Simulation summary

[r2SCAN] Au3PdZn (space group P-1): states at the Fermi level = 0.30 per eV per atom
[r2SCAN] GePt4Si3Sr2 (space group P-4m2): states at the Fermi level = 0.41 per eV per atom
[r2SCAN+rVV10] Bi3La4Sb (space group P2/c): states at the Fermi level = 0.073 per eV per atom
[r2SCAN] MgSn3Y (space group Pbcm): states at the Fermi level = 0.45 per eV per atom
[r2SCAN] SiSr2Zn (space group P2_1/m): states at the Fermi level = 0.096 per eV per atom
[r2SCAN] Ba4Cu11S2Te8 (space group Pm): states at the Fermi level = 0.21 per eV per atom
[r2SCAN+rVV10] RhBi4 (space group P4/nbm): states at the Fermi level = 0.55 per eV per atom
[r2SCAN] Ga3IrLa3 (space group C2/m): states at the Fermi level = 0.79 per eV per atom